Simulation summary

We ran rVV10 on Ta2ReS4Se2 (space group P3m1) and found that its cell volume per atom is 21 Å^3/atom.
We ran r2SCAN meta-GGA on SnNi8La3 (space group R3m, No. 160) and found that its minimum Ni–Ni interatomic distance is 2.49 Å, its shortest Ni–Sn bond length is 2.88 Å and its shortest La–Ni bond length is 2.93 Å.